Calculated properties

At the SCAN level, Ta2ZrTiO8 (space group Pmm2) (remark: another spin order may be lower) shows a net magnetic moment of 1.02 μB per formula unit.
At the HSE06 hybrid DFT level, Hf₃CrN₄ (space group C2/m) (remark: another spin order may be lower) shows a net magnetic moment of 1.86 μB per formula unit.
According to revPBE, Heusler MnCo₂Si (space group Fm3̄m) has a net magnetic moment of 5.0 μB per formula unit.
At the OFR2 level, Co3Ir3Al5Ge (space group Cmm2) (remark: another spin order may be lower) shows a net magnetic moment of 1.81 μB per formula unit.
According to r2SCAN+rVV10, CrSnSe₃ (space group P2₁/m) has a net magnetic moment of 0.00 μB per formula unit.
At the r2SCAN meta-GGA level, Si₃(BO₃)₄ (space group I4̄3d) shows a net magnetic moment of 0.00 μB per formula unit.
According to PW91, BaTi₃O₆ (space group P4/mmm) (remark: another spin order may be lower) has a net magnetic moment of 1.71 μB per formula unit.
According to r2SCAN meta-GGA, Mo₂MnBe₃ (space group P6₃/mmc) has a net magnetic moment of 0.00 μB per formula unit.
According to r2SCAN+U, Na2V6O15 (space group P21/m) has a net magnetic moment of 0.71 μB per formula unit.
At the r2SCAN meta-GGA level, BaMg₂FeH₈ (space group P3̄m1) shows a net magnetic moment of 0.00 μB per formula unit.
At the r2SCAN meta-GGA level, RaBa₂Sb₂ (space group P3̄m1) shows a net magnetic moment of 0.00 μB per formula unit.
At the r2SCAN meta-GGA level, WAsSe (space group Amm2) shows a net magnetic moment of 0.00 μB per formula unit.
At the HISS level, LaFeO3 (space group Imma) (remark: other calculations of this phase find no net moment) shows a net magnetic moment of 5.0 μB per formula unit.
At the r2SCAN meta-GGA level, In₂NbO₃ (space group P6/mmm) shows a net magnetic moment of 0.00 μB per formula unit.
At the vdW-DF3-opt2 level, CsTa₂RuTe₂Se (space group P2₁/m) shows a net magnetic moment of 0.00 μB per formula unit.
According to r2SCAN meta-GGA, SrHgF6 (space group R-3m) has a net magnetic moment of 0.00 μB per formula unit.